Calculated properties

Formula & Space group & Method & CBM effective mass [m_0] \\
\hline
orthorhombic Cd3PCl3 & Pnma & r²SCAN+rVV10 & 0.26 \\